Computed values

AlAuNb (P63/mmc) / r2SCAN / calculated density: 10.50 g/cm³ / cohesive energy of the solid: 4.81 eV/atom / density of states at the Fermi energy: 0.58 per eV per atom
Br6Mg2Zr (P21/m) / r2SCAN+rVV10 / V/N: 26 Å³ per atom